First-principles data

r2SCAN run on O6Pb3Ti in Cmc2_1 finished: average partial charge on lead by Bader partitioning = 1.64 e, average partial charge on titanium by Bader partitioning = 2.17 e, average partial charge on oxygen by Bader partitioning = -1.18 e